First-principles data

PET-OMat-S (machine-learned potential) run on AgIrW2 (space group Pmm2, No. 25) finished: unit-cell volume (4 atoms) = 62.80 Å³, volume per atom = 15.70 Å³
DFT (LDA) run on N2NbZr (space group P-6m2, No. 187) finished: unit-cell volume = 43.97 Å³, number of formula units Z = 1, volume per atom = 10.99 Å³
PBE+U run on FeGe4Mg7O16 (space group P-1, No. 2) finished: unit-cell volume (Z = 1) = 317.8 Å³, volume per atom = 11.35 Å³
DFT-PBEsol run on NiSi2 (space group C2/m) finished: unit-cell volume (Z = 4) = 154.8 Å³